BEEF-vdW gives cubic Co4P6N12O in I-43m (remark: not the ground state) a conventional cell volume of 525.0 Å³, a number of formula units Z of 2 and a volume per atom of 11.41 Å³. AM05 gives monoclinic In2Al2N3P in Cm a volume of the conventional unit cell of 241.9 Å³, a number of atoms in the cell of 16 and a volume per atom of 15.12 Å³.